formula; symmetry; theory; CIELAB lightness L*; a*; yellowness (b*); chroma in the CIE L*a*b* colour space
InCu6Y12; Im-3, No. 204; DFT-r2SCAN; 78; 1; 2; 2
Ga4PtRh5; P4/mmm, No. 123; DFT-r2SCAN; 78; 0.00; 2; 2
VSc3O; P4/mmm, No. 123; DFT-r2SCAN; 74; 2; 2; 2
CoFe2; Cmmm, No. 65; DFT-r2SCAN; 79; 0.00; 2; 2
TaRhCu; Imm2; DFT-r2SCAN; 76; 2; -2; 2
Mg11Y3; Immm, No. 71; DFT-r2SCAN; 82; -1; 0.00; 1
MgZn2-type Fe2Sc; -; DFT-r2SCAN; 80; 0.00; 4; 4
Mg9Si5; R-3c, No. 167; DFT-r2SCAN; 83; 0.00; -4; 4
ScMnPt6; P4/mmm; DFT-r2SCAN; 81; -1; -4; 4
Sn4Ga3InBa2; P-4m2, No. 115; DFT-r2SCAN; 82; -1; -2; 3
Y2ScNiCu2Al3; Amm2; DFT-r2SCAN; 78; 0.00; 2; 2
Pt3Mo; P4/mmm, No. 123; DFT-r2SCAN; 86; 2; 1; 2
Fe6Co; R-3; DFT-r2SCAN; 78; 0.00; 3; 3
InAu2Hf2; P42/mnm, No. 136; DFT-r2SCAN; 79; 0.00; 3; 3
ScSrB12; P4/mmm, No. 123; DFT-r2SCAN; 63; -1; 1; 2
Mg4AgIn2; Cmmm; DFT-r2SCAN; 89; 0.00; -2; 2
Zn2NiHf; Cmcm, No. 63; DFT-r2SCAN; 78; 1; -2; 2
SnYbLa; I4/mmm, No. 139; DFT-r2SCAN; 74; 3; 2; 4
Ni5SiSb; P4/mmm, No. 123; DFT-r2SCAN; 79; 2; 8; 8
Pt4Pd8Ca; I4/mmm, No. 139; DFT-r2SCAN; 84; 2; 3; 4
GaRhHf4; I422, No. 97; DFT-r2SCAN; 79; 4; 7; 8
Sc2TeSe; P63/mmc; DFT-r2SCAN; 70; 2; 29; 29
Bi2In8Zn; Immm, No. 71; DFT-r2SCAN; 93; 0.00; 1; 1
Pd9Cu2In; P4/mmm; DFT-r2SCAN; 85; 0.00; 4; 4